Within r2SCAN, CaRhSn (Pnma, No. 62) is found to have a states at the Fermi level per eV per atom of its element (Ca 3d) of 0.32, a states at the Fermi level per eV per atom of its element (Rh 4d) of 0.60, a states at the Fermi level per eV per atom of its element (Sn 5s) of 0.041 and a states at the Fermi level per eV per atom of its element (Sn 5p) of 0.62.